Computed values

| formula | space group | functional | remark | result |
|---|---|---|---|---|
| Co3Ga2Al | P4/mmm | r²SCAN | - | E_above_hull 0.0 meV per atom; cohesion energy 4.22 eV/atom; DOS(EF) 0.30 per eV per atom; bare electronic specific heat coefficient γ 4.26 mJ/(mol K²); density 8.23 g/cm^3 |
| amorphous Co61Ta18P21 | - | r²SCAN | a learned potential made the glass | vibrational entropy at 300 K 3.45 k_B per atom; ZPVE 39.9 meV per atom |